Calculated properties

Q: What does r2SCAN give for Au6In5 (Cmmm)?
A: The reflectance at a wavelength of 450 nm is 77 %, the reflectance at a wavelength of 550 nm is 79 %, the reflectance at a wavelength of 633 nm is 82 % and the reflectance at a wavelength of 650 nm is 83 %.

Task: estimate the r2SCAN result for tetragonal BaAg$_{2}$GeAs (No. 107).
Answer: Ba 5d projected DOS at the Fermi level (states/eV per Ba atom) 0.20, Ag 4d projected DOS at the Fermi level (states/eV per Ag atom) 0.059, Ge 4s projected DOS at the Fermi level (states/eV per Ge atom) 0.027, Ge 4p projected DOS at the Fermi level (states/eV per Ge atom) 0.49, As 4s projected DOS at the Fermi level (states/eV per As atom) 0.021 and As 4p projected DOS at the Fermi level (states/eV per As atom) 0.24

Task: estimate the r²SCAN+U result for Na2TiF5 (P21/c).
Answer: E$_{hull}$ 8 meV atom⁻¹ and theoretical density 3.00 g/cm³

Task: estimate the r2SCAN result for monoclinic YCd$_{4}$O(BO$_{3}$)$_{3}$ (No. 8) (remark: has imaginary modes).
Answer: wavenumber of the most imaginary phonon mode -22 cm⁻¹, maximum phonon frequency 1351 cm⁻¹ and highest longitudinal-optic mode frequency at the Brillouin zone centre 1351 cm⁻¹

Q: What does r2SCAN give for RhCu2Al7 (P4/mnc)?
A: The Rh 4d projected DOS at the Fermi level (states/eV per Rh atom) is 0.16, the Cu 3d projected DOS at the Fermi level (states/eV per Cu atom) is 0.068 and the Al 3p projected DOS at the Fermi level (states/eV per Al atom) is 0.19.

Q: What does r2SCAN give for orthorhombic zinc selenate (ZnSeO$_{4}$) (No. 63) (evaluated at temperature T = 300 K)?
A: The single-grain lattice thermal conductivity κ$_{l}$ (a axis, 100 nm grain) is 3.4 W/(m K), the lattice contribution to the thermal conductivity along b within one grain of size 100 nm is 2.2 W/(m K) and the c-axis lattice thermal conductivity of a single 100 nm grain is 2.3 W/(m K).

Task: estimate the r2SCAN result for orthorhombic Sr$_{2}$LaIn$_{3}$ (No. 65).
Answer: small-sphere absorption in water over the 400–700 nm range 22 μm²/μm³ and small-sphere absorption in water over the 700–1350 nm range 6.0 μm²/μm³

Task: estimate the r²SCAN+rVV10 result for O-terminated delafossite-type PdCoO$_{2}$(0001) covered by Pt(001).
Answer: interface separation energy 2.89 J m⁻², adhesion work (no more than twice the surface energy of the metal) 2.89 J m⁻², contact angle 81 degrees and metal–substrate distance 2.01 Å

Task: estimate the r²SCAN+rVV10 result for tetragonal tantalum tetratelluride (TaTe$_{4}$) (No. 124).
Answer: width of the energy range where the principal components of Re ε differ in sign 0.02 eV and mean interband ε″ (800–2500 nm) 12

Task: estimate the r²SCAN+rVV10 result for matlockite-type LaOCl(001) covered by Cu$_{3}$Au(111) (remark: this method failed a lab check: a work of adhesion's change between two substrates).
Answer: interface separation energy 0.43 J m⁻², adhesion work (no more than twice the surface energy of the metal) 0.43 J m⁻² and contact angle 137 degrees

Task: estimate the r²SCAN+rVV10 result for TiC(100) [Fm$\bar{3}$m] on top of Cu$_{3}$Sn(021) [Pmmn].
Answer: work of separation per unit area 1.92 J m⁻², shortest distance across the interface 1.95 Å and ΔΦ (TiC relative to Cu$_{3}$Sn) 0.12 eV

Task: estimate the HSE12 result for tetragonal Pd$_{2}$CuIn (No. 139).
Answer: wavenumber of the lowest-lying optical phonon at the Brillouin zone centre (negative if imaginary) 120.2 cm⁻¹

Q: What does r2SCAN give for monoclinic AuSi$_{4}$Sb$_{2}$ (No. 12) (+1% isotropic strain within the (001) plane)?
A: The unit-cell edge length a is 13.98 Å, the b is 3.839 Å, the c lattice constant is 6.303 Å, the theoretical density is 5.950 g/cm³, the mean NN distance is 2.507 Å and the minimum distance from Sb to its nearest neighbors is 2.623 Å.

Q: What does r2SCAN give for DyCuIn (P-62m)?
A: The ρ(300 K) is 27.3 micro-ohm cm.

Q: What does r2SCAN give for CaAlSiO4F (C2/c)?
A: The Frohlich constant for electrons is 2.52, the e⁻ polaron binding energy is 186 meV, the m*$_{pol}$ (electron) is 0.83 mₑ, the Fröhlich coupling constant α for holes is 6.83 and the effective longitudinal optical phonon frequency is 71 meV.

Q: What does r2SCAN give for a (311)-oriented surface of joegoldsteinite (manganese thiochromite)?
A: The surface formation energy is 1.01 J m⁻².

Task: estimate the HSE06 result for orthorhombic HfTaNbC$_{3}$ (No. 44).
Answer: D(E) averaged from about 0.2 eV below to about 0.2 eV above E$_{F}$ 0.243 states/eV per atom

Task: estimate the r2SCAN result for Ba3Ni4Ga4 (I-43m).
Answer: Ba 5d projected DOS at the Fermi level (states/eV per Ba atom) 0.64, Ni 3d projected DOS at the Fermi level (states/eV per Ni atom) 0.54, Ga 4s projected DOS at the Fermi level (states/eV per Ga atom) 0.049 and Ga 4p projected DOS at the Fermi level (states/eV per Ga atom) 0.77

Task: estimate the r²SCAN+U result for monoclinic NiSnF$_{6}$ (No. 12).
Answer: E$_{hull}$ 12 meV atom⁻¹, theoretical density 4.32 g/cm³ and energy of formation including the spin-orbit interaction -2.572 eV per atom

Q: What does r2SCAN give for MgZr3Fe8 (R3m)?
A: The Drude plasma frequency is 2.55 eV, the root-mean-square Fermi velocity is 2.84 ×10⁵ m/s, the bulk resistivity × electron mean free path is 25.3 ×10⁻¹⁶ Ω m², the minimum plasma frequency is 2.38 eV, the ω$_{p}$,max is 2.63 eV and the ρλ product along the best axis is 23.8 ×10⁻¹⁶ Ω m².

Task: estimate the DD-r²SCANH result for Na2TlBiI6 (R3).
Answer: calculated maximum bandgap in the neighbourhood of the Fermi energy 3.503 eV and calculated E$_{LUMO}$ − E$_{HOMO}$ 3.503 eV

Q: What does r2SCAN give for orthorhombic LaCo$_{2}$Ni$_{3}$ (No. 51)?
A: The volume is 14.4 Å3/atom.

Task: estimate the r²SCAN+U result for triclinic Mg$_{2}$MnAsO$_{6}$ (No. 1).
Answer: maximum phonon frequency 756 cm⁻¹, highest longitudinal-optic mode frequency at the Brillouin zone centre 756 cm⁻¹, phonon band centre 410 cm⁻¹, T$_{D}$ derived from the average phonon frequency 786 K, maximum phonon gap width Δω$_{max}$ 18 cm⁻¹ and zero-point energy 76.2 meV atom⁻¹

Task: estimate the vdW-DF2 result for monoclinic Zr$_{2}$VSe$_{6}$ (No. 12).
Answer: magnetization M 0.12 μ_B/atom

Q: What does r²SCAN+rVV10 give for triclinic MgGaAlTeSe$_{3}$ (No. 1)?
A: The E$_{hull}$ is 37 meV atom⁻¹, the atomisation energy per atom is 3.67 eV per atom, the theoretical density is 4.30 g/cm³ and the energy of formation including the spin-orbit interaction is -0.921 eV per atom.

Task: estimate the r²SCANh result for trigonal KMgBiI$_{6}$ (No. 149) (+1.5% isotropic strain within the (0001) plane).
Answer: calculated E$_{gap}$ 3.69 eV

Q: What does r2SCAN give for monoclinic La$_{3}$IrPd (No. 12)?
A: The zz component of the Pd electric-field-gradient tensor in its principal axis system is 6.57 ×10²¹ V/m², the η$_{Q}$(Pd) is 0.91, the magnitude of C$_{Q}$(Pd) is 105 MHz and the position of the highest-frequency peak in the palladium NQR spectrum is 28.1 MHz.

Q: What does TPSS give for hexagonal Y$_{3}$Pt$_{2}$Hg$_{3}$ (No. 189)?
A: The D(E) averaged from about 0.2 eV below to about 0.2 eV above E$_{F}$ is 0.625 states/eV per atom.

Task: estimate the r²SCAN shifted to the HSE06 gap result for monoclinic NdP$_{5}$ (No. 11).
Answer: static refractive index n(0) 3.25, ion-clamped dielectric constant 10.6, index of refraction n for 589 nm light 3.69, long-wavelength birefringence 0.160, birefringence Δn at 589 nm 0.355 and direct optical absorption onset E$_{onset}$ at 1 μm⁻¹ 1.45 eV

Q: What does HSE06 give for cubic CaSiO3 perovskite (Pm-3m)?
A: The ion-clamped dielectric constant is 3.44, the index of refraction is 1.86, the optical anisotropy Δn is 0.000, the reflectivity below the band gap is 0.090 and the α$_{el}$ is 4.88 Å³ per formula unit.
Experimentally, CaSiO3 (wollastonite, P-1) has a refractive index of 1.632 (at 589 nm, single listed value) and a size of the birefringence of 0.0135 (single crystal, average value for the natural mineral).

Task: estimate the r²SCAN+rVV10 result for LiBa2PaS5 (Cmc21).
Answer: zz component of the Li electric-field-gradient tensor in its principal axis system 0.156 ×10²¹ V/m², η$_{Q}$(Li) 0.70, magnitude of C$_{Q}$(Li) 0.151 MHz, position of the highest-frequency peak in the lithium NQR spectrum 0.081 MHz, zz component of the Pa electric-field-gradient tensor in its principal axis system 31.0 ×10²¹ V/m² and η$_{Q}$(Pa) 0.57

Q: What does r2SCAN give for trigonal Ti$_{6}$ON$_{2}$ (No. 162)?
A: The Drude plasma frequency is 3.04 eV, the root-mean-square Fermi velocity is 2.61 ×10⁵ m/s, the bulk resistivity × electron mean free path is 15.8 ×10⁻¹⁶ Ω m², the minimum plasma frequency is 2.68 eV, the ω$_{p}$,max is 3.64 eV and the ρλ product along the best axis is 10.8 ×10⁻¹⁶ Ω m².